Calculated properties

Crystal, Symmetry, Functional, Remark, Result
As3 Ga4 In4 P5, #25, r2SCAN, -, unit cell volume 380.7 Å³; number of formula units Z 1
ScAlN2, R-3m, MACE-MPA-0 (machine-learned potential), -, volume of the conventional unit cell (hexagonal axes) 119.8 Å³; number of formula units Z 3; volume per atom 9.981 Å³
wurtzite zinc monoxide, #186, PBEsol, -, unit cell volume 47.16 Å³; number of atoms in the cell 4
ordered Sr0.5Ca0.5NpO4, #13, r2SCAN, -, volume of the conventional unit cell 320.9 Å³; number of atoms in the cell 24
As1 Au2 O8 P1, #5, PBE, -, volume of the unit cell (Z = 2) 382.1 Å³; volume per atom 15.92 Å³
ScWC2, R-3m, r2SCAN, -, "unit cell volume (hexagonal axes, 12 atoms) 133.2 Å³"
Au1 B2 Hf2, #65, r2SCAN, -, volume of the conventional unit cell (10 atoms) 137.3 Å³; volume per atom 13.73 Å³
Ge1 O6 Si1 W1, #3, PET-MAD-S 1.6 (machine-learned potential), -, conventional cell volume 140.3 Å³; number of formula units Z 1
Ag2 K1 P1 S4, #121, r2SCAN, -, volume of the unit cell 362.7 Å³; number of atoms in the cell 16; volume per atom 22.67 Å³
Al4 Pt4 Ta3 V1, #215, HISS, -, volume of the unit cell (12 atoms) 212.1 Å³
Mg5YAg6, P2/m, PBEsol, -, volume of the unit cell (Z = 1) 225.1 Å³
B1 P2 Ru3 Sc3, #189, PBEsol, -, unit cell volume (9 atoms) 123.9 Å³; volume per atom 13.76 Å³
Ba2 O6 Pb1 Ti1, #38, PBEsol, -, unit cell volume (Z = 2) 287.9 Å³
α-MoB2, P6/mmm, r2SCAN, -, conventional cell volume (Z = 1) 26.19 Å³
Nb1 V5, #65, HSE06, -, cell volume 167.2 Å³; number of atoms in the cell 12
Cs1 Fe2 S3, #63, r2SCAN, -, unit cell volume 628.3 Å³; number of atoms in the cell 24
Al1 Ga1 Zn2 Zr2, #187, PBEsol, -, conventional cell volume 101.1 Å³; number of formula units Z 1
As7 Ga5 In3 Sb1, #6, PBEsol, -, volume of the conventional unit cell 407.9 Å³; number of formula units Z 1
CoCu6Al7, P2/m, r²SCAN+rVV10, -, unit cell volume 175.6 Å³; number of formula units Z 1
Li16 N8 O1 Sb2, #148, PBE, -, volume of the unit cell (hexagonal axes) 800.7 Å³; number of atoms in the cell 81
GaN, P42/mnm, PET-MAD-S 1.6 (machine-learned potential), -, conventional cell volume 95.00 Å³; number of atoms in the cell 8
Ag1 Al1 Li1 S4 Sc1, #82, HSE06, -, volume of the unit cell 352.8 Å³; number of formula units Z 2; volume per atom 22.05 Å³
NiAl (nickel monoaluminide), #166, EAM (force field), doubtful: it relaxed to a cell whose proportions differ from the given one's by over 8%, conventional cell volume (hexagonal axes) 82.85 Å³; number of formula units Z 3
C4 Cr3 Nb1, #221, LDA, doubtful, unit-cell volume 70.64 Å³; number of formula units Z 1